DFT results

Formula, Space group, System, Method, Remark, Result
Pd4Pt4Al, I4/mmm, -, r2SCAN meta-GGA, -, field gradient Vzz (Pd) 1.74 ×10²¹ V/m²; quadrupole coupling size (Pd) 27.8 MHz; highest NQR line (Pd) 7.37 MHz; field gradient Vzz (Al) 0.35 ×10²¹ V/m²; field gradient's asymmetry (Al) 0.00
CuPtSbS2, "Cmc2_1, No. 36", -, HSE06 hybrid DFT, -, calculated least direct gap 1.02 eV; calculated band gap with spin-orbit coupling 0.40 eV; calculated least direct gap with spin-orbit coupling 1.05 eV
IrFe5, "C2/m, No. 12", -, PET-OMat-S (machine-learned potential), -, volume 12 Å³ per atom
SrGa2TiO6, "C2/c, No. 15", -, r2SCAN meta-GGA, -, mean electron mass 1.70 electron masses
HfTi3Bi2As2, "P3m1, No. 156", -, r2SCAN meta-GGA, -, interband ε2 (3 eV) 17; interband ε2 (5 eV) 9.6
As2S3, "Pnma, No. 62", -, r2SCAN+rVV10, -, nearest neighbours (As–S) 2.25 Å
Mn4Pd8MgInBi2, "C2/m, No. 12", -, GGA-PBEsol, -, energy of formation -0.2 eV per atom
RbMgCsF4, I4mm, -, r2SCAN+D3(BJ), -, lowest optical phonon at the zone centre (negative if imaginary) 74.36 cm⁻¹; mean electronic relative permittivity 2.210; long-wavelength refractive index (mean over directions) 1.487; birefringence (extraordinary less ordinary index) -0.010
PbAs2O6, P-31m, (0001) surface, r2SCAN meta-GGA, -, surface energy 0.5 J/m²
glassy 38.9In2O3·36.1SnO2·25SiO2, -, -, r2SCAN+rVV10, a learned potential made the glass, mean Born charge (In) 3.31 e; mean Born charge (O) -2.02 e; mean Born charge (Si) 3.36 e; mean Born charge (Sn) 3.96 e
BaZrN2, "P4/nmm, No. 129", -, Boltzmann equation in r2SCAN, -, "share of the lattice thermal conductivity that is tunnelling between modes at 300 K by the Boltzmann equation in r2SCAN 3.60 %; ratio of the best direction's lattice thermal conductivity to the worst's at 300 K by the Boltzmann equation in r2SCAN 1.78; lattice thermal conductivity in its worst direction at 300 K by the Boltzmann equation in r2SCAN 3.20 W/(m K); mean width of the phonons, as a share of their frequency, at 300 K by the Boltzmann equation in r2SCAN 2.16 %; mean lattice thermal conductivity at 300 K by the Boltzmann equation in r2SCAN 4.86 W/(m K)"
Sc3Pd7Si4, "C2/m, No. 12", -, r2SCAN meta-GGA, -, elastic constant (C11) 221 GPa; elastic constant (C12) 121 GPa; elastic constant (C13) 113 GPa; elastic constant (C22) 202 GPa; elastic constant (C23) 128 GPa; elastic constant (C33) 232 GPa
Pt3Ni2Au, "P4/mmm, No. 123", 7.5 GPa, AM05, -, net moment 0.3 μB per atom
YCu2, Imma, dilute Sn solute, r2SCAN meta-GGA, it replaces Cu, heat of solution at saturation 0.80 eV; change of volume 12.0 Å³ per solute atom
melt-quenched amorphous Fe55Co21P24, -, -, r2SCAN meta-GGA, a learned potential made the glass, density 7.305 g/cm³; mean coordination 12.17; mean bond length 2.539 Å; formation energy -0.162 eV/atom
Sc3Pd2Zn3Si, P-62m, -, GGA-PBEsol, -, resistivity at 300 K 27 μΩ cm